Calculated properties

At the r²SCAN level, Au2 O4 Y1 (space group C2/c) shows a Pugh's ductility index (B/G) of 2.95, a longitudinal speed of sound of 4.79 km/s, a shear-wave speed cs of 2.31 km/s, a mean acoustic wave velocity of 2.60 km/s, a characteristic Debye temperature Θ of 331 K and a minimal lattice thermal conductivity (k_min) of 0.95 W/mK.